Computed values

According to r2SCAN+rVV10, rhombohedral Y2C(0001) deposited on cubic CdTe(110) has a shortest film–substrate distance of 3.06 Å and an interface dipole Δ of -0.25 eV.

According to r2SCAN+rVV10, orthorhombic Co2Si(100) deposited on cubic CaS(100) has a shortest film–substrate distance of 2.19 Å and an interface dipole Δ of 0.849 eV.

According to r2SCAN+rVV10, monoclinic Ir4Si5(001) deposited on cubic PbSe(100) has a shortest film–substrate distance of 2.45 Å.

At the r2SCAN+rVV10 level, cubic LaPt2(110) deposited on cubic GaSb(110) shows a shortest film–substrate distance of 2.50 Å and an interface dipole Δ of -1.46 eV.

According to r2SCAN+rVV10, WC-type MoP(0001) deposited on rhombohedral Sb2Te3(0001) has a shortest film–substrate distance of 2.70 Å and an interface dipole Δ of -0.04 eV.

According to r2SCAN+rVV10, cubic MgPd(111) deposited on trigonal Pd3P2S8(0001) has a shortest film–substrate distance of 2.39 Å and an interface dipole Δ of -0.51 eV.

At the r2SCAN+rVV10 level, cubic Cu3TaSe4(100) deposited on tetragonal PbClF(001) shows a shortest film–substrate distance of 2.36 Å.

At the r2SCAN+rVV10 level, C40 TaGe2(10-10) deposited on cubic CaO(100) shows a shortest film–substrate distance of 2.01 Å and an interface dipole Δ of 2.48 eV.

At the r2SCAN+rVV10 level, orthorhombic ZrGe2(021) deposited on tetragonal LaOF(100) shows a shortest film–substrate distance of 1.92 Å and an interface dipole Δ of 2.06 eV.